First-principles data

[r2SCAN+rVV10] Cd₃Pt(OH)₆F₂ (C2/m): energy of formation = -1.23 eV per atom
[DFT-r2SCAN] TaBr₄Cl (P1̄): energy of formation = -1.18 eV per atom
[DFT-r2SCAN] Sc₄Al₂O₉ (P2₁/c): energy of formation = -3.59 eV per atom
[r2SCAN+rVV10] Mo(NH₃)₄O(OH)·2H₂O (Cm): energy of formation = -0.67 eV per atom